DFT results

r²SCAN+rVV10 gives gallium-germanium-tellurium glass (8 at.% Ga, 14 at.% Ge and 78 at.% Te) (remark: a learned potential made the glass; this method failed its lab check; its conductivities tend to be low) an Allen-Feldman thermal conductivity at 600 K of 0.129 W/m·K.
r²SCAN+rVV10 predicts that germanium-tellurium-selenium glass (20 at.% Ge, 38 at.% Te and 42 at.% Se) (remark: a learned potential made the glass; this method failed its lab check; its conductivities tend to be low) has an Allen-Feldman thermal conductivity at 100 K of 0.118 W/m·K, an Allen-Feldman thermal conductivity at 150 K of 0.123 W/m·K, an Allen-Feldman thermal conductivity at 200 K of 0.125 W/m·K, an Allen-Feldman thermal conductivity at 250 K of 0.126 W/m·K, an Allen-Feldman thermal conductivity at 400 K of 0.127 W/m·K and an Allen-Feldman thermal conductivity at 500 K of 0.127 W/m·K.
r²SCAN+rVV10 predicts that germanium-phosphorus-tellurium-selenium glass (42 at.% Ge, 8 at.% P, 19 at.% Te and 31 at.% Se) (remark: a learned potential made the glass; this method failed its lab check; its conductivities tend to be low) has an Allen-Feldman thermal conductivity at 100 K of 0.154 W/m·K, an Allen-Feldman thermal conductivity at 150 K of 0.163 W/m·K, an Allen-Feldman thermal conductivity at 200 K of 0.167 W/m·K, an Allen-Feldman thermal conductivity at 250 K of 0.169 W/m·K, an Allen-Feldman thermal conductivity at 400 K of 0.171 W/m·K and an Allen-Feldman thermal conductivity at 500 K of 0.172 W/m·K.
r²SCAN+rVV10 gives amorphous Al50Si38Zr12 oxide (remark: a learned potential made the glass; this method failed its lab check; its conductivities tend to be low) an Allen-Feldman thermal conductivity at 100 K of 0.430 W/m·K, an Allen-Feldman thermal conductivity at 150 K of 0.635 W/m·K, an Allen-Feldman thermal conductivity at 200 K of 0.786 W/m·K, an Allen-Feldman thermal conductivity at 250 K of 0.896 W/m·K, an Allen-Feldman thermal conductivity at 400 K of 1.09 W/m·K and an Allen-Feldman thermal conductivity at 500 K of 1.15 W/m·K.